DFT results

orthorhombic CaVO3 (Pnma)
functional: r2SCAN+U
cell volume V (20 atoms): 215.4 Å³
volume per atom: 10.77 Å³

Zr2ON2 (C2/c, No. 15)
functional: DFT-PBEsol
cell volume: 251.8 Å³
number of formula units Z: 4

Ba3MoO6 (R-3, No. 148)
functional: DFT-PBEsol
unit-cell volume (hexagonal axes): 1076 Å³
number of atoms in the cell: 60

Li4HfTi3Rh4Pb4 (P-43m, No. 215)
functional: LAK
volume of the unit cell: 272.1 Å³
number of formula units Z: 1

TaAs2 (P6_222, No. 180)
functional: DFT-HSE06
volume of the unit cell: 148.5 Å³
number of formula units Z: 3
volume per atom: 16.50 Å³

wurtzite MgTe
functional: MACE-MPA-0+D3(BJ) (machine-learned potential)
volume of the conventional unit cell: 132.2 Å³
number of atoms in the cell: 4

CoAsS (Pbca, No. 61)
functional: DFT-r2SCAN
unit cell volume (24 atoms): 348.5 Å³

SrMgZnSi2 (I-4m2, No. 119)
functional: DFT-r2SCAN
unit-cell volume: 206.3 Å³
number of formula units Z: 2

Sr2PtPd3 (R-3m)
functional: r2SCAN+SOC
unit cell volume (hexagonal axes, Z = 3): 361.6 Å³
volume per atom: 20.09 Å³

TaVGe2Si2 (Amm2, No. 38)
functional: DFT-r2SCAN
cell volume (Z = 2): 174.1 Å³

Mg3Y4Fe2 (P2/m, No. 10)
functional: DFT-HSE06
remark: doubtful: it relaxed to a cell whose proportions differ from the given one's by over 8%
unit cell volume: 229.4 Å³
number of atoms in the cell: 9

SrIrAs (Pnma, No. 62)
functional: r2SCAN+rVV10
conventional cell volume: 284.3 Å³
number of formula units Z: 4

YNi3ZnAl (P2/m)
functional: DFT-r2SCAN
cell volume V: 87.12 Å³
number of atoms in the cell: 6

Zr2Co2Ir2ZnAl (P-4m2, No. 115)
functional: DFT-r2SCAN
unit cell volume (Z = 1): 120.2 Å³

In4GaP2Sb3 (R3m, No. 160)
functional: PBEsol+D3(BJ)
volume of the unit cell (hexagonal axes): 858.6 Å³
number of formula units Z: 3

MgCd3STe3 (Pm, No. 6)
functional: DFT-r2SCAN
cell volume V: 256.8 Å³
number of formula units Z: 1

Ga3Al2As2Sb3 (Cm)
functional: MACE-MPA-0 (machine-learned potential)
volume of the conventional unit cell: 541.8 Å³
number of formula units Z: 2

BaTb2PdO5 (Pnma)
functional: DFT-PBEsol
cell volume V (Z = 4): 510.8 Å³

HgZn2Te3 (P3m1)
functional: Stillinger-Weber (force field)
cell volume V: 180.2 Å³
number of atoms in the cell: 6

RbCuF4 (I4/mcm)
functional: DFT-r2SCAN
unit cell volume: 408.0 Å³
number of formula units Z: 4
volume per atom: 17.00 Å³

K2P3 (Fmmm)
functional: HSEsol
unit cell volume: 1121 Å³
number of atoms in the cell: 40

PbSnSSe (P4/mmm, No. 123)
functional: DFT-r2SCAN
cell volume V: 108.5 Å³
number of formula units Z: 1

NiPd2Si3 (Pnma, No. 62)
functional: DFT-r2SCAN
unit cell volume (Z = 4): 331.2 Å³
volume per atom: 13.80 Å³

VSSe (P63mc)
functional: rev-vdW-DF2
remark: not the ground state; doubtful
volume of the unit cell (Z = 2): 109.5 Å³

Na8Mg9Al6SiP16 (P1)
functional: DFT-r2SCAN
unit cell volume (Z = 1): 832.4 Å³

In2CoNiSn2 (R3m, No. 160)
functional: MACE-MPA-0 (machine-learned potential)
unit-cell volume (hexagonal axes): 358.2 Å³
number of formula units Z: 3
volume per atom: 19.90 Å³

SrLaAg2Pb2 (P-3m1)
functional: r2SCAN+SOC
unit cell volume: 171.2 Å³
number of atoms in the cell: 6
volume per atom: 28.53 Å³

Ca2CdTe3 (Immm)
functional: WC
cell volume (Z = 2): 360.4 Å³

TaVSi4 (F222)
functional: DFT-r2SCAN
cell volume V (24 atoms): 327.4 Å³

CdGaS2Cl (P2/m, No. 10)
functional: DFT-r2SCAN
volume of the unit cell (5 atoms): 115.8 Å³

HfCr3Al2C2 (P3m1, No. 156)
functional: SevenNet-l3i5 (machine-learned potential)
volume of the conventional unit cell (8 atoms): 101.6 Å³
volume per atom: 12.70 Å³

Sr2IrO5 (Pna2_1, No. 33)
functional: r2SCAN+rVV10
unit cell volume: 857.6 Å³
number of atoms in the cell: 64